DFT results

crystal & space group & method & remark & result \\
\hline
triclinic C$_{6}$H$_{10}$NNaO$_{9}$S & P$\bar{1}$ & r2SCAN+rVV10 & - & unit cell volume (56 atoms) 515.8 Å³; volume per atom 9.210 Å³ \\
orthorhombic Rb$_{2}$CoO$_{3}$ & Cmcm & r2SCAN+rVV10 & - & unit cell volume 387.8 Å³; number of formula units Z 4 \\
monoclinic LiMgTi$_{2}$TaC$_{2}$O$_{3}$ & P2$_{1}$/m & r2SCAN meta-GGA & - & unit cell volume 200.0 Å³; number of formula units Z 2 \\
monoclinic Cr$_{5}$SnS$_{8}$ & Cm & r2SCAN meta-GGA & - & unit cell volume 520.8 Å³; number of formula units Z 2 \\
orthorhombic YScIn$_{2}$N$_{4}$ & Pmm2 & optB88-vdW & - & unit cell volume 105.8 Å³; number of formula units Z 1 \\
tetragonal Ge$_{2}$Nb$_{4}$GaSiSb$_{4}$ & I$\bar{4}$2m & r2SCAN-L & - & unit cell volume 456.3 Å³; number of formula units Z 2 \\
Ag2HgGeSe4 & I-42m & r2SCAN+rVV10 & - & unit cell volume 417.9 Å³; number of atoms in the cell 16; volume per atom 26.12 Å³ \\
orthorhombic NbAu$_{2}$ & Immm & PET-MAD-S 1.6 (machine-learned potential) & - & unit cell volume 103.4 Å³; number of atoms in the cell 6 \\
trigonal ScGaAlN$_{3}$ & P3m1 & GGA-PBE & - & unit cell volume 59.58 Å³; number of atoms in the cell 6 \\
Sc3Zn2Ga & P-3m1 & AM05 & - & unit cell volume (Z = 1) 108.7 Å³; volume per atom 18.11 Å³ \\
cubic Laves phase LaPt$_{2}$ & - & GGA-PBE & - & unit cell volume 486.6 Å³; number of formula units Z 8 \\
K4OSe & P21/c & r2SCAN+rVV10 & - & unit cell volume (Z = 2) 351.6 Å³ \\
monoclinic Sc$_{3}$IBr$_{7}$ & Cm & r2SCAN+rVV10 & - & unit cell volume (22 atoms) 662.6 Å³ \\
tetragonal titanium orthosilicate & I4$_{1}$/amd & HSE06 hybrid DFT & - & unit cell volume (24 atoms) 230.2 Å³; volume per atom 9.590 Å³ \\
monoclinic In$_{6}$Se$_{7}$ & P2$_{1}$/m & r2SCAN+rVV10 & - & unit cell volume 669.2 Å³; number of formula units Z 2; volume per atom 25.74 Å³ \\
trigonal MoSSe & P3m1 & GFN1-xTB (tight binding) & doubtful: it relaxed to a cell whose proportions differ from the given one's by over 8% & unit cell volume (12 atoms) 228.5 Å³ \\